At the r2SCAN meta-GGA level, tetragonal LaMg$_2$Ag$_3$ [P4/mmm] shows a La-site V$_{zz}$ of -21.2 ×10²¹ V/m², a quadrupole asymmetry parameter for lanthanum of 0.00, an unsigned quadrupole coupling constant (QCC) of La of 106 MHz, a highest pure quadrupole resonance frequency of lanthanum of 22.6 MHz, a Mg-site V$_{zz}$ of 0.34 ×10²¹ V/m² and a quadrupole asymmetry parameter for magnesium of 0.00. At the r2SCAN meta-GGA level, tetragonal YMnCoB$_2$ [I-4m2] shows an Y-site V$_{zz}$ of -7.70 ×10²¹ V/m², a quadrupole asymmetry parameter for yttrium of 0.00, a Mn-site V$_{zz}$ of 3.28 ×10²¹ V/m², a quadrupole asymmetry parameter for manganese of 0.00, an unsigned quadrupole coupling constant (QCC) of Mn of 26.2 MHz and a highest pure quadrupole resonance frequency of manganese of 7.86 MHz. At the r²SCAN+rVV10 level, PbIn2GaBr5 [Cmc21] shows a Pb-site V$_{zz}$ of 3.39 ×10²¹ V/m², a quadrupole asymmetry parameter for lead of 0.13, a Ga-site V$_{zz}$ of -2.06 ×10²¹ V/m², a quadrupole asymmetry parameter for gallium of 0.49, an unsigned quadrupole coupling constant (QCC) of Ga of 8.51 MHz and a highest pure quadrupole resonance frequency of gallium of 4.42 MHz. According to r2SCAN meta-GGA, Fe4Co8Al3Si [R-3m] has a Si-site V$_{zz}$ of -0.62 ×10²¹ V/m² and a quadrupole asymmetry parameter for silicon of 0.00. According to r2SCAN meta-GGA, CaYAgSe3 [C2/m] has an Ag-site V$_{zz}$ of -5.02 ×10²¹ V/m², a quadrupole asymmetry parameter for silver of 0.33, a Ca-site V$_{zz}$ of 0.99 ×10²¹ V/m², a quadrupole asymmetry parameter for calcium of 0.94, an unsigned quadrupole coupling constant (QCC) of Ca of 0.977 MHz and a highest pure quadrupole resonance frequency of calcium of 0.190 MHz. According to r²SCAN+rVV10, trigonal Ni(BrO$_4$)$_2$·6H$_2$O [P-3] has a Ni-site V$_{zz}$ of 0.156 ×10²¹ V/m², a quadrupole asymmetry parameter for nickel of 0.00, an unsigned quadrupole coupling constant (QCC) of Ni of 0.610 MHz, a highest pure quadrupole resonance frequency of nickel of 0.305 MHz, a Br-site V$_{zz}$ of -0.22 ×10²¹ V/m² and a quadrupole asymmetry parameter for bromine of 0.00. According to r2SCAN meta-GGA, trigonal Cm$_2$O$_2$S [P-3m1] has an O-site V$_{zz}$ of -1.22 ×10²¹ V/m², a quadrupole asymmetry parameter for oxygen of 0.02, an unsigned quadrupole coupling constant (QCC) of O of 0.755 MHz, a highest pure quadrupole resonance frequency of oxygen of 0.227 MHz, a S-site V$_{zz}$ of 1.37 ×10²¹ V/m² and a quadrupole asymmetry parameter for sulfur of 0.00. According to r²SCAN+rVV10, rhombohedral Hf$_2$BCl$_2$ [R-3m] has a Hf-site V$_{zz}$ of 4.32 ×10²¹ V/m², a quadrupole asymmetry parameter for hafnium of 0.00, an unsigned quadrupole coupling constant (QCC) of Hf of 352 MHz, a highest pure quadrupole resonance frequency of hafnium of 75.4 MHz, a B-site V$_{zz}$ of 0.08 ×10²¹ V/m² and a quadrupole asymmetry parameter for boron of 0.00. At the r²SCAN+rVV10 level, La8Bi5Sb [I-4] shows a Sb-site V$_{zz}$ of 8.17 ×10²¹ V/m², a quadrupole asymmetry parameter for antimony of 0.00, an unsigned quadrupole coupling constant (QCC) of Sb of 107 MHz and a highest pure quadrupole resonance frequency of antimony of 32.2 MHz. According to r2SCAN meta-GGA, Pt2Mo-type VNi$_2$ [Immm] has a V-site V$_{zz}$ of 1.21 ×10²¹ V/m², a quadrupole asymmetry parameter for vanadium of 0.88, an unsigned quadrupole coupling constant (QCC) of V of 1.52 MHz, a highest pure quadrupole resonance frequency of vanadium of 0.299 MHz, a Ni-site V$_{zz}$ of 1.87 ×10²¹ V/m² and a quadrupole asymmetry parameter for nickel of 0.28. According to r2SCAN meta-GGA, monoclinic La$_3$PdSn$_3$ [C2/m] has a Pd-site V$_{zz}$ of 5.29 ×10²¹ V/m², a quadrupole asymmetry parameter for palladium of 0.21, an unsigned quadrupole coupling constant (QCC) of Pd of 84.5 MHz and a highest pure quadrupole resonance frequency of palladium of 25.1 MHz. At the r²SCAN+rVV10 level, monoclinic TlNb$_2$PS$_{10}$ [Pc] shows a Tl-site V$_{zz}$ of 15.4 ×10²¹ V/m², a quadrupole asymmetry parameter for thallium of 0.92, a P-site V$_{zz}$ of -2.67 ×10²¹ V/m² and a quadrupole asymmetry parameter for phosphorus of 0.64.